DFT results

With DFT-r2SCAN, we obtain for tetragonal Hf3Pd in P4/mmm a plasma frequency of 3.89 eV, a root-mean-square Fermi velocity of 3.69 ×10⁵ m/s, a resistivity–mean free path product (ρλ) of 12.7 ×10⁻¹⁶ Ω m², a min. plasma freq. of 3.78 eV, a ħω_p (max) of 3.95 eV and a ρ0λ along the best axis of 12.4 ×10⁻¹⁶ Ω m².
Calculations on orthorhombic Sc5Pt2Au in Pbam with DFT-r2SCAN yield a plasma frequency of 2.16 eV, a root-mean-square Fermi velocity of 1.83 ×10⁵ m/s, a resistivity–mean free path product (ρλ) of 22.6 ×10⁻¹⁶ Ω m², a min. plasma freq. of 1.76 eV, a ħω_p (max) of 2.46 eV and a ρ0λ along the best axis of 19.2 ×10⁻¹⁶ Ω m².